The (001) facet of Y₅Mg₄Al (No. 123) (terminated by Mg over Y, Mg, Y and Mg) was studied in r2SCAN, where its electron work function equals 3.48 eV.
Within r2SCAN, Sr₂PdO₄ (No. 55) is found to have a wavenumber ν̃ of the most intense IR line of 338 1/cm, an integrated intensity of the strongest infrared absorption band of 1402 km/mol, a total IR intensity of 4362 km/mol and a highest longitudinal-optic (LO) polar mode frequency of 594 1/cm.
Rb₂HOBr (No. 11) (+1% uniaxial strain along [001]) was studied in r2SCAN, where its E_strained − E_unstrained equals 0.186 meV atom⁻¹ and its uniaxial stress (tension positive) equals 0.227 GPa.
Within r2SCAN+U, Tl₂CdNiF₆ (No. 225) is found to have a calculated direct gap Eg^dir of 3.88 eV and a calculated SOC-corrected band gap of 3.77 eV.